[PET-MAD-S 1.6 (machine-learned potential)] Hg3ZnS2Se2 (I4/mmm): volume of the conventional unit cell (16 atoms) = 344.2 Å³
[PBEsol+D3] ZnIn3AsS4 (P1): volume of the unit cell (Z = 1) = 215.6 Å³
[SCAN] CsKMgCdSb2 (Pmm2): conventional cell volume (6 atoms) = 208.7 Å³
[PET-OMat-S (machine-learned potential)] rubidium selenide (Rb2Se) (Fdd2): unit-cell volume = 1035 Å³, number of atoms in the cell = 24
[DFT (PBEsol)] Hf2SiN3 (C2/m): cell volume V (24 atoms) = 247.2 Å³
[r²SCAN+U] Zn3Mn2Ta6O20 (zinc manganese tantalum oxide) (P1): volume of the unit cell (Z = 1) = 370.1 Å³
[MACE-MPA-0 (machine-learned potential)] Mn13CoIr2 (P4/mmm): cell volume = 186.8 Å³, number of formula units Z = 1
[HSE06 hybrid DFT] LiNbO3-type zinc metastannate: volume of the conventional unit cell (hexagonal axes, Z = 6) = 336.6 Å³